Calculated properties

Compound, Symmetry, Theory, Result
N6ScTi4, Cmcm, HSE06 hybrid DFT, calculated bandgap energy 0.0 eV
Ni8P, I4/mmm, r2SCAN meta-GGA, single-crystal elastic constant C11 373 GPa; single-crystal elastic constant C12 107 GPa; single-crystal elastic constant C13 180 GPa; single-crystal elastic constant C33 291 GPa; single-crystal elastic constant C44 121 GPa; single-crystal elastic constant C66 42.9 GPa